formula  symmetry  theory  remark  result
trigonal ordered Cd₀.₂Zn₀.₈Te  #156  r2SCAN+rVV10 and r2SCAN  signs depend on the cell's orientation  piezoelectric coefficient e15 -0.03 C m⁻²; piezoelectric coefficient e22 0.05 C m⁻²; piezoelectric coefficient e31 -0.03 C m⁻²; piezoelectric coefficient e33 -0.07 C m⁻²
rhombohedral TaLi₇O₆  #146  r2SCAN meta-GGA  signs depend on the cell's orientation  piezoelectric coefficient e11 0.34 C m⁻²; piezoelectric coefficient e14 0.04 C m⁻²; piezoelectric coefficient e15 -0.27 C m⁻²; piezoelectric coefficient e22 -0.41 C m⁻²; piezoelectric coefficient e31 -0.12 C m⁻²; piezoelectric coefficient e33 -0.06 C m⁻²
tetragonal AlCd₂AgSe₄  #121  r2SCAN+rVV10 and r2SCAN  signs depend on the cell's orientation  piezoelectric coefficient e14 -0.29 C m⁻²; piezoelectric coefficient e36 -0.17 C m⁻²
triclinic V₃InO₈  #1  r2SCAN+U and HSE06  signs depend on the cell's orientation  piezoelectric coefficient e21 0.76 C m⁻²; piezoelectric coefficient e22 -0.61 C m⁻²; piezoelectric coefficient e23 -0.43 C m⁻²; piezoelectric coefficient e24 0.24 C m⁻²; piezoelectric coefficient e25 0.06 C m⁻²; piezoelectric coefficient e26 -0.04 C m⁻²
K3VO2(SO4)2  P21  r2SCAN meta-GGA  signs depend on the cell's orientation  piezoelectric coefficient e34 -0.01 C m⁻²; piezoelectric coefficient e36 -0.11 C m⁻²
Ag2CuTaTe4  P-42m  r2SCAN+rVV10 and r2SCAN  signs depend on the cell's orientation  piezoelectric coefficient e14 0.10 C m⁻²; piezoelectric coefficient e36 0.10 C m⁻²
monoclinic ZrLaF₇  #4  r2SCAN meta-GGA  signs depend on the cell's orientation  piezoelectric coefficient e34 -0.01 C m⁻²; piezoelectric coefficient e36 -0.04 C m⁻²
triclinic V₂NbO₆  #1  r2SCAN+U and HSE06  signs depend on the cell's orientation  piezoelectric coefficient e31 -1.00 C m⁻²; piezoelectric coefficient e32 -0.34 C m⁻²; piezoelectric coefficient e33 -0.72 C m⁻²; piezoelectric coefficient e34 -0.33 C m⁻²; piezoelectric coefficient e35 -0.28 C m⁻²; piezoelectric coefficient e36 0.06 C m⁻²
Ag2MnGeS4  I-4  r2SCAN and HSE06  signs depend on the cell's orientation  piezoelectric coefficient e14 0.35 C m⁻²; piezoelectric coefficient e15 -0.04 C m⁻²; piezoelectric coefficient e31 -0.03 C m⁻²; piezoelectric coefficient e36 0.13 C m⁻²
cubic Ca₄P₆N₁₂S  #217  r2SCAN meta-GGA  signs depend on the cell's orientation  piezoelectric coefficient e14 1.05 C m⁻²
orthorhombic EuLiPSe₄  #40  PBEsol+U  signs depend on the cell's orientation  piezoelectric coefficient e15 0.41 C m⁻²; piezoelectric coefficient e24 -0.30 C m⁻²; piezoelectric coefficient e31 0.70 C m⁻²; piezoelectric coefficient e32 -0.57 C m⁻²; piezoelectric coefficient e33 -0.12 C m⁻²